Compound  Space group  System  Method  Remark  Result
BaY3Te4  P63mc, #186  -  r2SCAN+rVV10  -  density 5.95 g/cm³; energy above competing phases 29 meV/atom; cohesive energy 4.82 eV/atom; states at Fermi level 0.51 per eV per atom
Ba2IrO4  I4/mmm, #139  Co in dilute solid solution  r²SCAN  it replaces Ir; with a chemical potential of -0.37 eV for the replaced atom  heat of solution from its element -1.98 eV
LaY2Ni4Zn2  C2/m  (20-1) surface, ending in half a plane of La over Y  r²SCAN  -  outer atoms move out from slab middle (La) -0.22 Å
MgBe2Te3  Imm2, #44  temperature: 300  Boltzmann equation in r2SCAN+rVV10  -  mean lattice thermal conductivity in r2SCAN with dispersion forces at 300 K 21.9 W/(m K); lattice thermal conductivity in its worst direction at 300 K by the Boltzmann equation in r2SCAN 18.46 W/(m K); ratio of the best direction's lattice thermal conductivity to the worst's at 300 K by the Boltzmann equation in r2SCAN 1.50; mean width of the phonons, as a share of their frequency, at 300 K by the Boltzmann equation in r2SCAN 0.51 %; share of the lattice thermal conductivity that is tunnelling between modes at 300 K by the Boltzmann equation in r2SCAN 0.40 %
Mg5Ag3In  P63/mcm, #193  -  r²SCAN  -  resistivity times mean free path along worst axis 16.6 ×10⁻¹⁶ Ω m²
TiTaNb2C3  R3m  neutral Ti vacancy, 28-atom cell  r²SCAN  -  density of states within about 0.4 eV of the Fermi level 0.354 states/eV per atom
TlAg2MoBr8  P-1, #2  -  r2SCAN+U+rVV10 shifted to the HSE06 gap  -  theoretical onset above band gap 0.21 eV; onset of direct absorption at 10 per μm 3.09 eV; direct absorption at 589 nm 3.4 per μm; efficiency of an ideal solar cell 0.5 μm thick by direct absorption 22.9 %
amorphous La2O3  -  Nb on La's site  HSE  this method missed its lab check; a learned potential made the glass  standard deviation over sites of the vertical level above valence band (charge +1 to +2) 0.34 eV; standard deviation over sites of the vertical level above valence band (charge 0 to +1) 0.27 eV; standard deviation over sites of the vertical level above valence band (charge -1 to 0) 0.21 eV